Formula; Space group; Functional; Result
LaMgCu; P6̄2m, No. 189; r²SCAN; "volume of the conventional unit cell 215.0 Å³; number of formula units Z 3"
CaScCuTe₃; Cmcm, No. 63; PET-OMAD-S (machine-learned potential); "volume of the conventional unit cell (Z = 4) 610.4 Å³; volume per atom 25.43 Å³"
MnPt6Sb; P4/mmm; r²SCAN; volume of the conventional unit cell (Z = 1) 126.3 Å³
Ba₃MnTa₄O₁₅; P4/mbm, No. 127; r²SCAN+U; "unit-cell volume 617.3 Å³; number of atoms in the cell 46"
Cs3Cu5O4; P21/c; r²SCAN; volume of the unit cell (48 atoms) 1105 Å³
TiNbZn; P4/nmm, No. 129; r²SCAN; unit-cell volume (6 atoms) 98.82 Å³
KNaLaNbO₅; P4/nmm, No. 129; r²SCAN; conventional cell volume (Z = 2) 277.9 Å³
SrMn₃O₄; P2₁, No. 4; r²SCAN+U; cell volume V (Z = 10) 1096 Å³
Ba2TiO4; P21/c; r²SCAN; volume of the unit cell (28 atoms) 497.6 Å³
BaZnAs₂; Pnma, No. 62; r²SCAN+rVV10; "conventional cell volume 398.7 Å³; number of formula units Z 4"
Cs₂RbGaF₆; Fm3̄m, No. 225; SevenNet-l3i5 (machine-learned potential); volume of the conventional unit cell (40 atoms) 812.6 Å³
Hg₂Zn₆SeSTe₆; Cm, No. 8; N12; "volume of the conventional unit cell 896.0 Å³; number of formula units Z 2"